DFT results

r²SCAN gives Ca2SeS [P4/mmm, no. 123] a phonon contribution to the entropy (T = 50 K) of 8.8 J/(mol K), a phonon contribution to the entropy (T = 100 K) of 37.6 J/(mol K), a phonon contribution to the entropy (T = 200 K) of 90.0 J/(mol K), a phonon contribution to the entropy (T = 298 K) of 126.4 J/(mol K), a phonon contribution to the entropy (T = 600 K) of 193.6 J/(mol K) and a phonon contribution to the entropy (T = 1000 K) of 244.0 J/(mol K).